Computed values

According to r2SCAN, harmonic, at constant volume, NiSi2 in Fm-3m has a harmonic heat capacity C_V at 298 K (r2SCAN) of 63.6 J/(mol K).